Simulation summary

Sr2Ru4GaGeAs2 (Amm2) / DFT-PBEsol (remark: doubtful: it relaxed to a cell whose proportions differ from the given one's by over 8%) / formation energy from the elements -0.55 eV/atom
Si(111)–RhTe interface / DFT-r2SCAN / interface energy -0.64 J/m2